Computed values

Ag$_2$ZnSnTe$_3$S in Cm | r²SCAN with spin-orbit coupling | r2SCAN+SOC band gap 0.00 eV